We ran PBEsol, quasi-harmonic to first order on HoIn3 (space group Pm-3m, cubic) and found that its average linear thermal expansion coefficient at 300 K (PBEsol) is 17.7 10⁻⁶/K, its DFT-PBEsol average linear TEC in the range 300–1000 K is 18.0 10⁻⁶/K and its thermodynamic Gruneisen parameter γ_th from PBEsol at T = 300 K is 1.92.

We ran PBEsol, quasi-harmonic to first order on TbNi2As2 (space group P4/nmm) and found that its average linear thermal expansion coefficient at 300 K (PBEsol) is 12.5 10⁻⁶/K, its DFT-PBEsol average linear TEC in the range 300–1000 K is 13.1 10⁻⁶/K, its thermodynamic Gruneisen parameter γ_th from PBEsol at T = 300 K is 2.03 and its PBEsol thermal pressure coefficient at 300 K is 5.14 MPa/K.